DFT results

1. Ta3Nb3Sb2 [Pmm2]: r2SCAN meta-GGA mean atoms-in-molecules (AIM) basin volume for Ta 17.4 Å3, mean atoms-in-molecules (AIM) basin volume for Nb 16.4 Å3, mean atoms-in-molecules (AIM) basin volume for Sb 22.7 Å3
2. monoclinic Sr₂Sn(OH)₈ [P2₁/c]: r²SCAN+rVV10 mean atoms-in-molecules (AIM) basin volume for Sr 17.2 Å3, mean atoms-in-molecules (AIM) basin volume for Sn 9.8 Å3, mean atoms-in-molecules (AIM) basin volume for O 16.1 Å3, mean atoms-in-molecules (AIM) basin volume for H 2.1 Å3
3. tetragonal La₃SiN [P4/mbm]: r²SCAN+rVV10 mean atoms-in-molecules (AIM) basin volume for La 24.1 Å3, mean atoms-in-molecules (AIM) basin volume for Si 37.7 Å3, mean atoms-in-molecules (AIM) basin volume for N 14.6 Å3
4. orthorhombic BaMg₂Zn [Cmcm]: r2SCAN meta-GGA mean atoms-in-molecules (AIM) basin volume for Ba 33.4 Å3, mean atoms-in-molecules (AIM) basin volume for Mg 18.9 Å3, mean atoms-in-molecules (AIM) basin volume for Zn 47.2 Å3
5. tetragonal BaYFe₂O₅ [P4/mmm]: r²SCAN+U mean atoms-in-molecules (AIM) basin volume for Ba 21.8 Å3, mean atoms-in-molecules (AIM) basin volume for Y 12.1 Å3, mean atoms-in-molecules (AIM) basin volume for Fe 9.2 Å3, mean atoms-in-molecules (AIM) basin volume for O 12.6 Å3
6. β-NaHSO₄: r2SCAN meta-GGA mean atoms-in-molecules (AIM) basin volume for Na 8.6 Å3, mean atoms-in-molecules (AIM) basin volume for H 1.6 Å3, mean atoms-in-molecules (AIM) basin volume for S 3.6 Å3, mean atoms-in-molecules (AIM) basin volume for O 17.0 Å3
7. tetragonal CaCoPN [P4/nmm]: r2SCAN meta-GGA mean atoms-in-molecules (AIM) basin volume for Ca 11.9 Å3, mean atoms-in-molecules (AIM) basin volume for Co 11.5 Å3, mean atoms-in-molecules (AIM) basin volume for P 12.5 Å3, mean atoms-in-molecules (AIM) basin volume for N 16.7 Å3
8. SrMg5Sn2 [Immm]: r2SCAN meta-GGA mean atoms-in-molecules (AIM) basin volume for Sr 23.1 Å3, mean atoms-in-molecules (AIM) basin volume for Mg 12.5 Å3, mean atoms-in-molecules (AIM) basin volume for Sn 58.6 Å3
9. monoclinic LiGa(BO₃)(OH)·H₂O [Cc]: r²SCAN+rVV10 mean atoms-in-molecules (AIM) basin volume for Li 2.9 Å3, mean atoms-in-molecules (AIM) basin volume for Ga 8.9 Å3, mean atoms-in-molecules (AIM) basin volume for H 2.0 Å3, mean atoms-in-molecules (AIM) basin volume for B 1.6 Å3, mean atoms-in-molecules (AIM) basin volume for O 18.0 Å3
10. orthorhombic WO₃ [Pnma]: r2SCAN meta-GGA mean atoms-in-molecules (AIM) basin volume for W 8.6 Å3, mean atoms-in-molecules (AIM) basin volume for O 14.3 Å3
11. RbMgNpBr6 [P-31c]: r²SCAN+U mean atoms-in-molecules (AIM) basin volume for Rb 30.5 Å3, mean atoms-in-molecules (AIM) basin volume for Mg 6.1 Å3, mean atoms-in-molecules (AIM) basin volume for Np 22.4 Å3, mean atoms-in-molecules (AIM) basin volume for Br 42.9 Å3
12. hexagonal Y₃IrAgAuIn₃ [P-6]: r2SCAN meta-GGA mean atoms-in-molecules (AIM) basin volume for Y 15.8 Å3, mean atoms-in-molecules (AIM) basin volume for Ir 28.9 Å3, mean atoms-in-molecules (AIM) basin volume for Ag 22.9 Å3, mean atoms-in-molecules (AIM) basin volume for Au 29.9 Å3, mean atoms-in-molecules (AIM) basin volume for In 24.0 Å3